DFT results

Compound; Space group; System; Functional; Remark; Result
rock-salt GdTe; -; -; r2SCAN+rVV10; -; "450 nm reflectance 12 %; 550 nm reflectance 27 %; 633 nm reflectance 51 %; 650 nm reflectance 56 %"
CoAsO4; C2/m; at 6 GPa; GW (G0W0 from r2SCAN); -; calculated band gap 3.10 eV
Rh3F4; Pm-3n, No. 223; -; DFT (r2SCAN); the magnetic order is undecided; net magnetization 0.00 μ_B/atom
Mg3Al14O24; Cm, No. 8; Al_Mg, 2a site (0.17, 0, 0.42), most favorable growth conditions for the defect; r2SCAN with HSE06 band edges; further charges may be stable; defect formation energy at mid-gap -1.45 eV
γ-Ge3N4; Fd-3m; Ga on Ge's site, site 8a at 0.12 0.12 0.12, in equilibrium with the phases into which the crystal would decompose; r2SCAN with HSE06 band edges; further charges may be stable; formation energy (charge -1, Fermi level at VBM) 2.68 eV
YScHfSe5; C2, No. 5; -; r2SCAN+rVV10; -; cell volume per atom 26.3 Å3/atom
Mo2CuAl9; P312; -; DFT-PBEsol; -; bulk modulus K 129 GPa
Ca2LaSc; P4mm, No. 99; -; DFT (r2SCAN); -; formation enthalpy 0.09 eV atom⁻¹
cubic Si(110) with a trigonal BaSb2O6(10-11) overlayer, lattice match 2; -; -; r2SCAN+rVV10; -; "ideal work of separation (W_sep) 2.03 J/m²; shortest distance across the interface 1.63 angstrom; interfacial dipole shift -0.718 eV"
amorphous Ge50Te33Se17; -; -; r2SCAN+rVV10; a learned potential made the glass; specific mass 5.33 g/cc
wurtzite GeSi; P63mc, No. 186; -; DFT (r2SCAN); -; "elastic constant C11 179 GPa; elastic constant C12 44.4 GPa; elastic constant C13 26.4 GPa; elastic constant C33 205 GPa; elastic constant C44 50.9 GPa"
RuSbAs; P21/c; -; DFT (r2SCAN); -; "hole eff. mass (2° from ab-plane normal) 0.48 m0; b-axis hole mass mh,b 0.62 m0; hole eff. mass (2° from a) 1.3 m0"
MgFeSn2; Cmcm, No. 63; -; DFT (r2SCAN); -; "ωp 2.96 eV; rms Fermi velocity ⟨v_F²⟩^(1/2) 3.77 ×10⁵ m/s; bulk resistivity × electron mean free path 22.9 ×10⁻¹⁶ Ω m²; smallest principal plasma frequency 2.60 eV; largest principal plasma frequency 3.32 eV; electrical resistivity times electron mean free path (ρ·λ) for transport along the best axis 17.7 ×10⁻¹⁶ Ω m²"
Y3Co2Ga; P4/mmm, No. 123; -; DFT (r2SCAN); -; "shortest Y–Co bond length 2.92 angstrom; shortest Y–Ga bond length 3.08 angstrom"
CsBaBr3; Pnma, No. 62; -; AM05; -; calculated band gap 4.44 eV
Hf2SbSe2; R-3m, No. 166; -; r2SCAN+rVV10; -; "shortest Hf–Se bond length 2.67 angstrom; shortest Hf–Sb bond length 2.88 angstrom"
Mn5Ti3O16; Cm; -; r2SCAN+U; -; "n-type DOS effective mass 3.2 m0; effective DOS Nc (T = 300 K) 1.5e+20 cm^-3; energy offset of the next same-spin conduction band 0.17 eV; energy offset to the CBM of the other spin channel 0.06 eV; effective mass of a hole (m*h) 10 m0; valence band DOS mass 7.6 m0"
cubic Pr2O3(110) with a cubic InSb(110) overlayer; -; -; r2SCAN+rVV10; -; "ideal work of separation (W_sep) 0.50 J/m²; shortest distance across the interface 2.11 angstrom; interfacial dipole shift 1.28 eV"
BaAsF(001); Cmcm, No. 63; slab thickness = 4.3 Å; DFT (LDA); doubtful: it includes the strain energy of another functional's geometry; surface energy γ 0.62 J/m²
Sr2BiF8; Immm, No. 71; -; DFT (r2SCAN); -; N(EF) 0.26 per eV per atom
V6CrRu; Pm-3, No. 200; -; DFT (r2SCAN); -; N(EF) 0.85 per eV per atom
Mg2Sn2AsP3; C2, No. 5; n-type conduction; r2SCAN + spin-orbit coupling; -; "maximum PF/τ at 300 K 22 ×10¹⁰ W/(m K² s); maximum PF/τ at 600 K 64 ×10¹⁰ W/(m K² s); maximum PF/τ at 900 K 98 ×10¹⁰ W/(m K² s)"
Na2Ca3HfO6; C2/m, No. 12; -; r2SCAN + spin-orbit coupling; -; "SO split-off energy 0.061 eV; SOC-induced valence-band spin splitting 0.00 meV; α (VB spin splitting) 0.00 eV Å; spin splitting ΔCB 0.00 meV; conduction-band spin-splitting coefficient α 0.00 eV Å"
Zr5Cu4Al; P4/mmm, No. 123; -; DFT (r2SCAN); -; "modulus of elasticity in shear 36.9 GPa; tensile modulus 101 GPa; Poisson's ratio 0.36; volumetric mass density 6.91 g/cc; bulk modulus of elasticity 121 GPa; elastic anisotropy index Aᵁ 0.61"
Mg2FeF6; P42/mnm, No. 136; -; r2SCAN+U; -; "modulus of elasticity in shear 45.5 GPa; tensile modulus 120 GPa; Poisson's ratio 0.31; volumetric mass density 3.56 g/cc; bulk modulus of elasticity 107 GPa; elastic anisotropy index Aᵁ 1.4"
Hf3Ni7P4; C2/m, No. 12; -; DFT (r2SCAN); -; formation enthalpy -0.93 eV atom⁻¹
ScCl3; R-3, No. 148; temp. 600 K; r2SCAN+rVV10; -; "median free path ℓ of the phonons that carry heat 6.8 nm; median group velocity of heat-carrying phonons 2.2 km s⁻¹; median lifetime of heat-carrying phonons 2.8 ps"
FrOs2O6; Fd-3m, No. 227; -; DFT (r2SCAN); -; "average phonon frequency of the Fr atoms 47 cm-1; average phonon frequency of the Os atoms 188 cm-1; average phonon frequency of the O atoms 422 cm-1"
NaBa4YIr2O12; R-3m, No. 166; -; DFT (r2SCAN); -; cell volume per atom 14.5 Å3/atom
Yb2Be2NiSi2O10; P21/c, No. 14; -; hybrid DFT (HSE06); -; "optical dielectric constant 3.37; refractive index 1.84; n_max − n_min 0.033; electronic zero-frequency reflectivity R(0) 0.087; electronic polarizability volume 18.0 Å³ per formula unit"
ScPSe3; P21/m, No. 11; -; PET-OMAD-S+D3(BJ) (machine-learned potential); -; cell volume per atom 20.8 Å3/atom
K5TiCl8; Cmmm, No. 65; -; r2SCAN+U+rVV10; -; "energy above the convex hull 47 meV atom⁻¹; volumetric mass density 1.89 g/cc"